First-principles data

formula, space group, case, experiment, theory, remark, refractive index, birefringence
tetragonal BaO2, -, -, "refractive index = 1.85 (at 589 nm, greatest principal value)", r²SCAN0, "of the electrons alone, at long wavelengths", 1.77, 0.0774
zinc blende ZnS, "F-43m, #216", at the r2SCAN+rVV10 geometry, "refractive index = 2.37 (zincblende, average index); ZnS (wurtzite, P63mc): size of the birefringence = 0.004 (single crystal, at 1400 nm)", r2SCAN, "of the electrons alone, at long wavelengths", 2.33, 0.000
kotoite (Mg3B2O6), -, at the r2SCAN+D4 geometry, "refractive index = 1.6748 (kotoite, orthorhombic, at 589 nm, greatest principal value)", r2SCAN, "of the electrons alone, at long wavelengths", 1.66, 0.0188
green phase CuSm2BaO5, -, -, -, revPBE, "of the electrons alone, at long wavelengths", 2.53, 0.468
GdLiF4, "I41/a, #88", using the r²SCAN-relaxed structure, -, "r²SCAN with independent particles and HSE06's gap, at long wavelengths", -, 1.47, 0.0135
scheelite-type MoBaO4, -, -, -, r²SCAN0, "of the electrons alone, at long wavelengths", 1.78, 0.00713
BaTe4O9, "C2/c, #15", at the r2SCAN+D4 geometry, -, r2SCAN, "of the electrons alone, at long wavelengths", 2.04, 0.179
TiO2, "I-42d, #122", -, "TiO2 (phase not stated): refractive index = 2.586; TiO2 (rutile, P42/mnm): size of the birefringence = 0.287 (at 589 nm)", "r²SCAN, of the electrons alone, at long wavelengths", -, 2.007, 0.066
rock salt CaO, -, using the r²SCAN-relaxed structure, "refractive index = 1.804 (long-wavelength limit, n infinity)", PBEsol, "on the structure from r²SCAN, of the electrons alone, at long wavelengths", 1.96, 0.000
NbSbO4, "Pna21, #33", -, "refractive index = 2.419 (stibiocolumbite, at 589 nm, middle principal value, natural mineral, may contain Ta)", revPBE, "of the electrons alone, at long wavelengths", 2.37, 0.0434